r2SCAN gives tetragonal In1 Pd2 Tm2 [P4/mbm, tetragonal] (remark: metallic, and in good metals electrons carry most of the heat) a B/G ratio of 2.54, a longitudinal sound velocity of 3.78 km/s, a transverse sound velocity of 1.92 km/s, a vm of 2.15 km/s, a ΘD of 232 K and a minimum phonon thermal conductivity of 0.56 W/(m K).
r2SCAN with HSE06 band edges predicts that IrSn2/ZnO (0001) (remark: this method failed its lab check) has a Schottky barrier height for electrons of -0.59 eV and a Schottky barrier height for holes of 3.09 eV.
r2SCAN gives orthorhombic Mn5 N4 O1 [Immm, orthorhombic] a volume dependence of the magnetic moment, ∂ln m/∂ln V of 0.65 and a bulk modulus B of 177 GPa.
r2SCAN+U gives monoclinic F5 Fe1 Na2 [C2/c, monoclinic] an rms atomic displacement of sodium per Cartesian direction at 298 K of 0.132 angstrom, an rms atomic displacement of iron per Cartesian direction at 298 K of 0.099 angstrom and an rms atomic displacement of fluorine per Cartesian direction at 298 K of 0.139 angstrom.
r2SCAN+rVV10 gives monoclinic C12H16N4O6S [P21, monoclinic] a hole mass mh at 3 degrees from [10−1] of 1.4 m_0 and a hole mass mh at 15 degrees from [101] of 9.1 m_0.
PBEsol predicts that a neutral Ta vacancy (VTa) in orthorhombic La1 N2 O1 Ta1 [Pmc21, orthorhombic] (40-site supercell) has a max. atomic spin moment ms of 0.695 μ_B.
r2SCAN+D3(BJ)-ATM predicts that the (11-20) surface of CaHgO2 [P63/mmc] (5.3 Å film) has a surface energy per unit area of 0.8 J/m2.
r2SCAN gives tetragonal Ge1 O4 Zr1 [I41/amd, tetragonal] a highest polar longitudinal optical phonon frequency of 897 1/cm.
PBEsol gives Fe4PtNi [P6/mmm] a DOS within ~0.4 eV of EF of 1.224 states/eV per atom, a spin polarization P close to the Fermi level of 24.52 %, a max. atomic spin moment ms of 1.833 μ_B and a μ_orb of the most magnetic element of 0.045 μ_B.
PET-OMat-S (machine-learned potential) gives rhombohedral Pd1 Pt2 Sb2 [R-3m, rhombohedral] (+1% [1-100] uniaxial strain) a cell volume per atom of 20 Å³ per atom.
r2SCAN+rVV10 gives Zr0.76Si0.15Sr0.09Ox glass (remark: a learned potential made the glass) a volumetric mass density of 4.98 g/cm3.
r2SCAN gives orthorhombic Ga1 S5 Sr2 Ti1 [Cmc21, orthorhombic] an energy above hull (E_hull) of 42 meV/atom, a cohesive energy (E_coh) of 4.65 eV/atom and a crystal density of 3.74 g/cm3.
r2SCAN+rVV10 gives monoclinic As2 O16 Rb4 U3 [P21/m, monoclinic] a net magnetization of 0.0 μB per atom.
HSE06 predicts that cubic Ga2 Mn1 V1 [F-43m, cubic] (remark: doubtful: a missing or small moment may come from starting with too little spin, or none) has a frequency of the lowest Γ-point optical mode (negative values denote imaginary frequencies) of 78.34 1/cm.
HSE06 gives MgInAsSe [R3m] a theoretical E_gap of 1.4 eV.
r2SCAN gives monoclinic Li1 Nb3 O8 [Cm, monoclinic] a mean Nb–neighbor distance (5 nearest neighbors) of 1.962 angstrom.